Computed values

[r2SCAN] Fe3NiO6 (Pc): net magnetic moment per formula unit = 0.00 μB
[r2SCAN] Pb5Tc2O12 (C2/c): total magnetic moment = 0.00 μB/formula unit
[r2SCAN] DyCr2Si2C (P4/mmm) (remark: 4f moments left out): total magnetic moment = 0.00 μB per formula unit
[r2SCAN] Sc2InAl (I4/mmm): net moment = 0.00 μB/formula unit